{"formula": "Tl2UCl4F2", "sg": "C2/m", "xc": "r2SCAN+rVV10", "distance to the convex hull [meV/atom]": 26, "E_coh [eV per atom]": 4.23, "ρ [g cm⁻³]": 6.04, "ΔEf with SOC [eV per atom]": -2.221}
{"formula": "Na5Li3Ti2S8", "sg": "C2/c", "xc": "r2SCAN", "distance to the convex hull [meV/atom]": 0.0, "E_coh [eV per atom]": 3.90, "ρ [g cm⁻³]": 2.17}
{"formula": "Cs3Ho2TmSe6", "sg": "C2/m", "xc": "r2SCAN+rVV10", "remark": "4f levels left out", "distance to the convex hull [meV/atom]": 2, "ρ [g cm⁻³]": 6.07}
{"formula": "RbPbPrBr6", "sg": "P-31c", "xc": "r2SCAN+rVV10", "remark": "4f levels left out", "distance to the convex hull [meV/atom]": 69, "ρ [g cm⁻³]": 4.22, "ΔEf with SOC [eV per atom]": -1.696}
{"formula": "NaAgPuCl5", "sg": "C2/c", "xc": "r2SCAN+U", "distance to the convex hull [meV/atom]": 62, "ρ [g cm⁻³]": 3.86}
{"formula": "ordered NiI0.5Br1.5", "sg": "P-3m1", "xc": "r2SCAN+U+rVV10", "distance to the convex hull [meV/atom]": 10, "ρ [g cm⁻³]": 5.27, "ΔEf with SOC [eV per atom]": -0.553}
{"formula": "Ra2YbRuO6", "sg": "Fm-3m", "xc": "r2SCAN", "remark": "Two compounds that might be among its lowest competing phases, Ra3YbRu2O9 (structure by analogy, space group P6_3/mmc, with 30 atoms in its primitive cell) and Ra4YbRu3O12 (structure by analogy, space group R-3m, with 20 atoms in its primitive cell), went uncalculated, so the energy above the hull may be too low", "distance to the convex hull [meV/atom]": 0.0}
{"formula": "K2CrBr4", "sg": "P4/mmm", "xc": "r2SCAN+U+rVV10", "distance to the convex hull [meV/atom]": 29, "ρ [g cm⁻³]": 3.19}